{"formula": "ordered Ga0.5Al1.5O3", "sg": "R-3, #148", "xc": "r2SCAN", "unit cell volume (hexagonal axes) [Å³]": 526.8, "number of atoms in the cell": 60}
{"formula": "CdGaAlSeS2Te", "sg": "P1", "xc": "vdW-DF3-opt2", "unit-cell volume (7 atoms) [Å³]": 179.3, "volume per atom [Å³]": 25.61}
{"formula": "HgBi2", "sg": "P-3m1, #164", "xc": "vdW-DF2", "cell volume [Å³]": 114.1, "number of formula units Z": 1}
{"formula": "UOF", "sg": "P4/nmm, #129", "xc": "r2SCAN", "unit cell volume [Å³]": 93.72, "number of formula units Z": 2}
{"formula": "Ba2Mg3Bi4", "sg": "Cmce, #64", "xc": "r2SCAN+rVV10", "cell volume V [Å³]": 1118, "number of formula units Z": 4}
{"formula": "ordered GaAs0.5Sb0.5", "sg": "P3m1, #156", "xc": "r2SCAN", "volume of the unit cell (8 atoms) [Å³]": 206.4, "volume per atom [Å³]": 25.80}
{"formula": "RbBiCd2Se4", "sg": "P-3m1, #164", "xc": "r2SCAN", "unit cell volume (8 atoms) [Å³]": 245.7, "volume per atom [Å³]": 30.71}
{"formula": "MgSn3Zn2O6", "sg": "Cmm2, #35", "xc": "rev-vdW-DF2", "volume of the conventional unit cell [Å³]": 434.2, "number of atoms in the cell": 24}
{"formula": "TiSiGe", "sg": "Fdd2", "xc": "PET-OMat-S (machine-learned potential)", "volume of the conventional unit cell [Å³]": 364.1, "number of formula units Z": 8, "volume per atom [Å³]": 15.17}
{"formula": "ScNbO4", "sg": "Cmmm, #65", "xc": "SevenNet-l3i5 (machine-learned potential)", "unit-cell volume (12 atoms) [Å³]": 147.7}
{"formula": "TaNbFe", "sg": "Fmmm, #69", "xc": "r2SCAN", "unit-cell volume (24 atoms) [Å³]": 372.2}
{"formula": "LaScO3", "sg": "P3m1, #156", "xc": "SevenNet-l3i5 (machine-learned potential)", "conventional cell volume (Z = 1) [Å³]": 71.22}
{"formula": "Ag4TeO5", "sg": "I4/m, #87", "xc": "r2SCAN", "volume of the unit cell (Z = 2) [Å³]": 274.9}
{"formula": "Lu6WO12", "sg": "R-3", "xc": "r2SCAN", "unit cell volume (hexagonal axes, Z = 3) [Å³]": 727.8, "volume per atom [Å³]": 12.77}
{"formula": "Fr2KScCl6", "sg": "Fm-3m, #225", "xc": "SCAN", "volume of the conventional unit cell (Z = 4) [Å³]": 1298}
{"formula": "CuAlTe2", "sg": "I-42d, #122", "xc": "r2SCAN", "unit cell volume (Z = 4) [Å³]": 438.4}
{"formula": "BaSrCu2As4", "sg": "Amm2, #38", "xc": "r2SCAN", "conventional cell volume [Å³]": 352.5, "number of formula units Z": 2}
{"formula": "CsLi3Ta3NbS12", "sg": "R-3", "xc": "PBEsol", "unit-cell volume (hexagonal axes) [Å³]": 1164, "number of formula units Z": 3}
{"formula": "CaC2-type KO2", "xc": "SCAN", "volume of the conventional unit cell (6 atoms) [Å³]": 97.38}
{"formula": "In", "sg": "Im-3m", "xc": "AM05", "conventional cell volume [Å³]": 51.64, "number of atoms in the cell": 2}
{"formula": "Na2CuBr4", "sg": "Cmmm, #65", "xc": "BEEF-vdW", "unit cell volume (Z = 2) [Å³]": 406.6}
{"formula": "TaW2Ge2Si4", "sg": "Cm, #8", "xc": "PBEsol", "unit cell volume (18 atoms) [Å³]": 256.2, "volume per atom [Å³]": 14.23}
{"formula": "Zr3TaSi2", "sg": "Fmm2, #42", "xc": "PET-MAD-S 1.6 (machine-learned potential)", "cell volume V [Å³]": 442.3, "number of atoms in the cell": 24}
{"formula": "LaIrIn2", "sg": "Cmcm, #63", "xc": "PBE", "unit cell volume [Å³]": 380.5, "number of formula units Z": 4}